formula  space group  theory  Sc–neighbour distance averaged over the 8 closest atoms [angstrom]
HfSc2Ru4In  C2/m  DFT-r2SCAN  2.774